First-principles data

Co$_2$Ni$_2$CuRu$_2$ in Pm, monoclinic by r2SCAN+rVV10 => magnetic moment per atom 1.0 μ_B/atom
SiTe$_2$ in P4$_2$/nmc, tetragonal by HSE06+D3 => magnetic moment per atom 0.0 μ_B/atom
Bi4Si3Se12 in I-43d by DFT (r2SCAN) => magnetic moment per atom 0.0 μ_B/atom
Sr$_2$NpTiO$_6$ in C2/m, monoclinic by DFT (r2SCAN) => magnetic moment per atom 0.0 μ_B/atom
Hf$_5$MnSb$_3$ in P6$_3$/mcm, hexagonal by DFT (r2SCAN) => magnetic moment per atom 0.2 μ_B/atom
LiNi2Fe3O4(BO3)2 in Pbam by r2SCAN+U => magnetic moment per atom 0.0 μ_B/atom
BiNpF in C2/m, monoclinic by DFT (r2SCAN) => magnetic moment per atom 0.0 μ_B/atom
Co4Ni3Cu in P2/m by DFT (r2SCAN) => magnetic moment per atom 1.2 μ_B/atom
CoPt$_6$Sn in P4/mmm, tetragonal, +2% biaxial strain in the (001) plane by AM05 => magnetic moment per atom 0.4 μ_B/atom
Ag$_2$FeBr$_4$ in Cmmm, orthorhombic by PBEsol+SOC => magnetic moment per atom 0.6 μ_B/atom
MoFeGe in Pnma, orthorhombic by DFT (r2SCAN) => magnetic moment per atom 0.0 μ_B/atom
MnFeRhGe in F$\bar{4}$3m, cubic by DFT-LDA => magnetic moment per atom 1.0 μ_B/atom
Ca2MnI6 in R-3 by hybrid DFT (HSE06) => magnetic moment per atom 0.6 μ_B/atom
Li3CuU2S6 in P-1 by DFT (r2SCAN) => magnetic moment per atom 0.3 μ_B/atom
Ca$_2$FeTaO$_6$ in P2$_1$/m, monoclinic by r2SCAN+U => magnetic moment per atom 0.0 μ_B/atom
HfTi$_3$N in Pmn2$_1$, orthorhombic by DFT (r2SCAN) => magnetic moment per atom 0.0 μ_B/atom
CuWO4 in P21/c by r2SCAN+U => magnetic moment per atom 0.0 μ_B/atom
Zr2P4O11F6 in P21/m by r2SCAN+rVV10 => magnetic moment per atom 0.0 μ_B/atom
ZrTi$_2$Nb$_2$In in P4mm, tetragonal by DFT (r2SCAN) => magnetic moment per atom 0.0 μ_B/atom
Ti$_6$Co$_7$ in R$\bar{3}$m, rhombohedral by DFT (r2SCAN) => magnetic moment per atom 0.5 μ_B/atom
V9InSn2 in P-3c1 by DFT (PBEsol) => magnetic moment per atom 0.0 μ_B/atom
Na$_2$CeSnI$_8$ in P2/m, monoclinic by r2SCAN+rVV10 => magnetic moment per atom 0.1 μ_B/atom
ordered ZrFeRhGa$_{0.5}$Al$_{0.5}$ in P$\bar{4}$m2, tetragonal by DFT (r2SCAN) => magnetic moment per atom 0.0 μ_B/atom
Mn₄NiIrAl₂ in P-4m2 by DFT (r2SCAN) => magnetic moment per atom 0.2 μ_B/atom